Computed values

Cl4 Re1 S1 Te1 [I-4] | r2SCAN+rVV10 | electron density-of-states effective mass: 7.2 mₑ | CB effective density of states at 300 K: 4.8e+20 cm^-3 | energy of the next conduction band above the lowest one: 0.00 eV | effective mass of a hole (m*<sub>h</sub>): 18 mₑ | density of states effective mass of holes: 15 mₑ | 300 K effective density of valence-band states N<sub>V</sub>: 1.5e+21 cm^-3
triclinic C<sub>8</sub>H<sub>9</sub>BrOS [P-1] | r2SCAN+rVV10 | electron density-of-states effective mass: 1.9 mₑ | CB effective density of states at 300 K: 6.4e+19 cm^-3 | energy of the next conduction band above the lowest one: 0.15 eV | effective mass of a hole (m*<sub>h</sub>): 2.6 mₑ | density of states effective mass of holes: 9.1 mₑ | 300 K effective density of valence-band states N<sub>V</sub>: 6.8e+20 cm^-3
monoclinic CaY<sub>2</sub>IrO<sub>6</sub> [P2<sub>1</sub>/c] | r2SCAN meta-GGA | electron density-of-states effective mass: 17 mₑ | CB effective density of states at 300 K: 1.7e+21 cm^-3 | energy offset of the next same-spin conduction band: 0.00 eV | effective mass of a hole (m*<sub>h</sub>): 3.5 mₑ | density of states effective mass of holes: 2.9 mₑ | 300 K effective density of valence-band states N<sub>V</sub>: 1.3e+20 cm^-3
orthorhombic K<sub>2</sub>PdTeS [Imm2] | r2SCAN+rVV10 | electron density-of-states effective mass: 2.4 mₑ | CB effective density of states at 300 K: 9.5e+19 cm^-3 | energy of the next conduction band above the lowest one: 2.61 eV | effective mass of a hole (m*<sub>h</sub>): 1.4 mₑ | density of states effective mass of holes: 9.0 mₑ | 300 K effective density of valence-band states N<sub>V</sub>: 6.8e+20 cm^-3
Mg14ZnVO16 [Pmmm] | r2SCAN+U | electron density-of-states effective mass: 0.38 mₑ | CB effective density of states at 300 K: 5.9e+18 cm^-3 | energy offset of the next same-spin conduction band: 1.49 eV | density of states effective mass of holes: 28 mₑ | 300 K effective density of valence-band states N<sub>V</sub>: 3.8e+21 cm^-3 | VB1–VB2 splitting in the spin channel of the VBM: 0.00 eV
monoclinic C<sub>17</sub>H<sub>12</sub>N<sub>2</sub>O<sub>3</sub> [Cc] | r2SCAN+rVV10 | electron density-of-states effective mass: 1.7 mₑ | CB effective density of states at 300 K: 5.5e+19 cm^-3 | energy of the next conduction band above the lowest one: 0.24 eV | effective mass of a hole (m*<sub>h</sub>): 16 mₑ | density of states effective mass of holes: 12 mₑ | 300 K effective density of valence-band states N<sub>V</sub>: 1.1e+21 cm^-3
KCe(CO3)2 [C2/c] | r2SCAN+U | electron density-of-states effective mass: 19 mₑ | CB effective density of states at 300 K: 2.1e+21 cm^-3 | energy offset of the next same-spin conduction band: 0.00 eV | energy offset to the CBM of the other spin channel: 0.75 eV | density of states effective mass of holes: 30 mₑ | 300 K effective density of valence-band states N<sub>V</sub>: 4.2e+21 cm^-3
monoclinic ZrAs<sub>2</sub>O<sub>7</sub> (zirconium pyroarsenate) [P2<sub>1</sub>/c] | r2SCAN meta-GGA | electron density-of-states effective mass: 1.6 mₑ | CB effective density of states at 300 K: 5e+19 cm^-3 | energy of the next conduction band above the lowest one: 0.00 eV | effective mass of a hole (m*<sub>h</sub>): 26 mₑ | density of states effective mass of holes: 14 mₑ | 300 K effective density of valence-band states N<sub>V</sub>: 1.3e+21 cm^-3
cubic Rb<sub>2</sub>CdVCl<sub>6</sub> [Fm-3m] | r2SCAN+U+rVV10 | electron density-of-states effective mass: 0.72 mₑ | CB effective density of states at 300 K: 1.5e+19 cm^-3 | energy offset of the next same-spin conduction band: 0.12 eV | effective mass of a hole (m*<sub>h</sub>): 5.1 mₑ | density of states effective mass of holes: 5.5 mₑ | 300 K effective density of valence-band states N<sub>V</sub>: 3.2e+20 cm^-3
tetragonal Eu<sub>2</sub>TeF<sub>2</sub> [I4/mmm] | r2SCAN meta-GGA | electron density-of-states effective mass: 0.32 mₑ | CB effective density of states at 300 K: 4.6e+18 cm^-3 | energy offset of the next same-spin conduction band: 0.73 eV | energy offset to the CBM of the other spin channel: 0.72 eV | density of states effective mass of holes: 33 mₑ | 300 K effective density of valence-band states N<sub>V</sub>: 4.8e+21 cm^-3
triclinic C<sub>4</sub>H<sub>14</sub>B<sub>5</sub>NO<sub>11</sub> [P-1] | r2SCAN+rVV10 | electron density-of-states effective mass: 0.92 mₑ | CB effective density of states at 300 K: 2.2e+19 cm^-3 | energy of the next conduction band above the lowest one: 0.95 eV | effective mass of a hole (m*<sub>h</sub>): 41 mₑ | density of states effective mass of holes: 15 mₑ | 300 K effective density of valence-band states N<sub>V</sub>: 1.5e+21 cm^-3
Cs2SO3 [P-3m1] | r2SCAN meta-GGA | electron density-of-states effective mass: 4.1 mₑ | CB effective density of states at 300 K: 2.1e+20 cm^-3 | energy of the next conduction band above the lowest one: 0.00 eV | effective mass of a hole (m*<sub>h</sub>): 3.4 mₑ | density of states effective mass of holes: 6.6 mₑ | 300 K effective density of valence-band states N<sub>V</sub>: 4.3e+20 cm^-3
manganese(II) metasilicate garnet | r2SCAN+U | electron density-of-states effective mass: 0.29 mₑ | CB effective density of states at 300 K: 4e+18 cm^-3 | energy offset of the next same-spin conduction band: 0.69 eV | energy offset to the CBM of the other spin channel: 0.04 eV | effective mass of a hole (m*<sub>h</sub>): 41 mₑ | density of states effective mass of holes: 8.5 mₑ
hexagonal Rb<sub>4</sub>P<sub>2</sub>O<sub>7</sub> [P6<sub>3</sub>/mmc] | r2SCAN meta-GGA | electron density-of-states effective mass: 0.57 mₑ | CB effective density of states at 300 K: 1.1e+19 cm^-3 | energy of the next conduction band above the lowest one: 0.43 eV | effective mass of a hole (m*<sub>h</sub>): 5.2 mₑ | density of states effective mass of holes: 6.6 mₑ | 300 K effective density of valence-band states N<sub>V</sub>: 4.3e+20 cm^-3
triclinic C<sub>30</sub>H<sub>30</sub>O<sub>4</sub> [P-1] | r2SCAN+rVV10 | electron density-of-states effective mass: 9.1 mₑ | CB effective density of states at 300 K: 6.9e+20 cm^-3 | energy of the next conduction band above the lowest one: 2.30 eV | effective mass of a hole (m*<sub>h</sub>): 2.5 mₑ | density of states effective mass of holes: 7.0 mₑ | 300 K effective density of valence-band states N<sub>V</sub>: 4.7e+20 cm^-3
trigonal TlHgScBr<sub>6</sub> [P312] | r2SCAN+rVV10 | electron density-of-states effective mass: 1.4 mₑ | CB effective density of states at 300 K: 3.9e+19 cm^-3 | energy of the next conduction band above the lowest one: 0.86 eV | effective mass of a hole (m*<sub>h</sub>): 1.1 mₑ | density of states effective mass of holes: 1.7 mₑ | 300 K effective density of valence-band states N<sub>V</sub>: 5.7e+19 cm^-3
C18H38N4O7 [C2] | r2SCAN+rVV10 | electron density-of-states effective mass: 7.8 mₑ | CB effective density of states at 300 K: 5.5e+20 cm^-3 | energy of the next conduction band above the lowest one: 0.00 eV | effective mass of a hole (m*<sub>h</sub>): 9.9 mₑ | density of states effective mass of holes: 7.3 mₑ | 300 K effective density of valence-band states N<sub>V</sub>: 5e+20 cm^-3
C3H9AlCl2OSi [P21/c] | r2SCAN+rVV10 | electron density-of-states effective mass: 0.55 mₑ | CB effective density of states at 300 K: 1e+19 cm^-3 | energy of the next conduction band above the lowest one: 0.52 eV | effective mass of a hole (m*<sub>h</sub>): 8.6 mₑ | density of states effective mass of holes: 8.2 mₑ | 300 K effective density of valence-band states N<sub>V</sub>: 5.9e+20 cm^-3
La3Bi13Ti12O48 [P1] | r2SCAN meta-GGA | electron density-of-states effective mass: 1.5 mₑ | CB effective density of states at 300 K: 4.5e+19 cm^-3 | energy of the next conduction band above the lowest one: 0.18 eV | effective mass of a hole (m*<sub>h</sub>): 8.2 mₑ | density of states effective mass of holes: 7.7 mₑ | 300 K effective density of valence-band states N<sub>V</sub>: 5.3e+20 cm^-3
kyanite-type Al<sub>2</sub>GeO<sub>5</sub> | r2SCAN meta-GGA | electron density-of-states effective mass: 0.43 mₑ | CB effective density of states at 300 K: 7e+18 cm^-3 | energy of the next conduction band above the lowest one: 1.76 eV | effective mass of a hole (m*<sub>h</sub>): 2.9 mₑ | density of states effective mass of holes: 4.9 mₑ | 300 K effective density of valence-band states N<sub>V</sub>: 2.7e+20 cm^-3
triclinic C<sub>30</sub>H<sub>28</sub>N<sub>4</sub> [P-1] | r2SCAN+rVV10 | electron density-of-states effective mass: 3.7 mₑ | CB effective density of states at 300 K: 1.8e+20 cm^-3 | energy of the next conduction band above the lowest one: 0.01 eV | effective mass of a hole (m*<sub>h</sub>): 5.5 mₑ | density of states effective mass of holes: 6.1 mₑ | 300 K effective density of valence-band states N<sub>V</sub>: 3.8e+20 cm^-3
tetragonal Cu<sub>2</sub>MnSiS<sub>4</sub> [I-42m] | r2SCAN meta-GGA | electron density-of-states effective mass: 5.1 mₑ | CB effective density of states at 300 K: 2.9e+20 cm^-3 | energy offset of the next same-spin conduction band: 0.15 eV | effective mass of a hole (m*<sub>h</sub>): 1.9 mₑ | density of states effective mass of holes: 3.5 mₑ | 300 K effective density of valence-band states N<sub>V</sub>: 1.7e+20 cm^-3
ilmenite-type lithium metatantalate [R-3] | r2SCAN meta-GGA | electron density-of-states effective mass: 15 mₑ | CB effective density of states at 300 K: 1.5e+21 cm^-3 | energy of the next conduction band above the lowest one: 0.01 eV | effective mass of a hole (m*<sub>h</sub>): 2.4 mₑ | density of states effective mass of holes: 8.1 mₑ | 300 K effective density of valence-band states N<sub>V</sub>: 5.8e+20 cm^-3
trigonal K<sub>2</sub>LiCoH<sub>6</sub> [P-3m1] | r2SCAN meta-GGA | electron density-of-states effective mass: 2.4 mₑ | CB effective density of states at 300 K: 9.5e+19 cm^-3 | energy of the next conduction band above the lowest one: 0.46 eV | valence-band separation E<sub>v1</sub> − E<sub>v2</sub>: 0.00 eV
triclinic C<sub>10</sub>H<sub>13</sub>NO<sub>3</sub> [P-1] | r2SCAN+rVV10 | electron density-of-states effective mass: 6.7 mₑ | CB effective density of states at 300 K: 4.4e+20 cm^-3 | energy of the next conduction band above the lowest one: 0.08 eV | effective mass of a hole (m*<sub>h</sub>): 4.0 mₑ | density of states effective mass of holes: 4.6 mₑ | 300 K effective density of valence-band states N<sub>V</sub>: 2.4e+20 cm^-3
rhombohedral RbNa<sub>2</sub>PmI<sub>6</sub> [R3] | r2SCAN+rVV10 | electron density-of-states effective mass: 14 mₑ | CB effective density of states at 300 K: 1.3e+21 cm^-3 | energy of the next conduction band above the lowest one: 0.01 eV | effective mass of a hole (m*<sub>h</sub>): 6.1 mₑ | density of states effective mass of holes: 11 mₑ | 300 K effective density of valence-band states N<sub>V</sub>: 8.9e+20 cm^-3
K2NaMnF6 [I4/mmm] | r2SCAN+U | electron density-of-states effective mass: 5.3 mₑ | CB effective density of states at 300 K: 3.1e+20 cm^-3 | energy offset to the CBM of the other spin channel: 2.05 eV | effective mass of a hole (m*<sub>h</sub>): 11 mₑ | density of states effective mass of holes: 7.3 mₑ | 300 K effective density of valence-band states N<sub>V</sub>: 4.9e+20 cm^-3
rhombohedral NaAgF<sub>6</sub> [R-3] | r2SCAN meta-GGA | electron density-of-states effective mass: 37 mₑ | CB effective density of states at 300 K: 5.6e+21 cm^-3 | energy of the next conduction band above the lowest one: 0.01 eV | effective mass of a hole (m*<sub>h</sub>): 4.6 mₑ | density of states effective mass of holes: 16 mₑ | 300 K effective density of valence-band states N<sub>V</sub>: 1.6e+21 cm^-3
orthorhombic ZnRu(NH<sub>3</sub>)<sub>4</sub>(NO)(OH)Cl<sub>4</sub> [Cmc2<sub>1</sub>] | r2SCAN+rVV10 | electron density-of-states effective mass: 35 mₑ | CB effective density of states at 300 K: 5.2e+21 cm^-3 | energy of the next conduction band above the lowest one: 0.00 eV | effective mass of a hole (m*<sub>h</sub>): 44 mₑ | density of states effective mass of holes: 15 mₑ | 300 K effective density of valence-band states N<sub>V</sub>: 1.4e+21 cm^-3
orthorhombic In<sub>3</sub>PS<sub>3</sub> [Pmn2<sub>1</sub>] | r2SCAN+rVV10 | electron density-of-states effective mass: 0.19 mₑ | CB effective density of states at 300 K: 2e+18 cm^-3 | energy of the next conduction band above the lowest one: 0.82 eV | effective mass of a hole (m*<sub>h</sub>): 1.4 mₑ | density of states effective mass of holes: 2.5 mₑ | 300 K effective density of valence-band states N<sub>V</sub>: 1e+20 cm^-3
Ca(OH)Cl [P3m1] | r2SCAN+rVV10 | electron density-of-states effective mass: 0.43 mₑ | CB effective density of states at 300 K: 7.1e+18 cm^-3 | energy of the next conduction band above the lowest one: 1.35 eV | effective mass of a hole (m*<sub>h</sub>): 1.9 mₑ | density of states effective mass of holes: 3.9 mₑ | 300 K effective density of valence-band states N<sub>V</sub>: 1.9e+20 cm^-3
tetragonal Li<sub>4</sub>BaN<sub>2</sub> [I4<sub>1</sub>/amd] | r2SCAN meta-GGA | electron density-of-states effective mass: 0.34 mₑ | CB effective density of states at 300 K: 4.9e+18 cm^-3 | energy of the next conduction band above the lowest one: 0.93 eV | effective mass of a hole (m*<sub>h</sub>): 3.6 mₑ | density of states effective mass of holes: 7.3 mₑ | 300 K effective density of valence-band states N<sub>V</sub>: 4.9e+20 cm^-3